DFT results

1. AuIn2 (Fm-3m): PET-OMAD-S (machine-learned potential) unit cell volume (Z = 4) 279.6 Å³, volume per atom 23.30 Å³
2. MnPa4O10 (I4/m): r2SCAN+U unit cell volume 390.3 Å³, number of formula units Z 2, volume per atom 13.01 Å³
3. WC-type MoN: DFT-PBEsol unit cell volume 19.80 Å³, number of formula units Z 1
4. Ir4RhAl5 (P4/m): DFT-r2SCAN unit cell volume 133.6 Å³, number of formula units Z 1
5. Hg7S3Te4 (R3m): DFT-PBEsol unit cell volume (hexagonal axes) 1284 Å³, number of atoms in the cell 42, volume per atom 30.57 Å³
6. SnV2O5 (P6_3/mmc): r2SCAN+U+rVV10 unit cell volume (Z = 2) 177.9 Å³
7. BaGa2Se4 (I4/m): MACE-MPA-0 (machine-learned potential) unit cell volume (14 atoms) 418.5 Å³
8. InGa2Se2 (R3m): DFT-HSE06 unit cell volume (hexagonal axes, Z = 3) 352.7 Å³